First-principles data

r²SCAN gives TiRuTe [F-43m] a unit cell volume (Z = 4) of 227.6 Å³.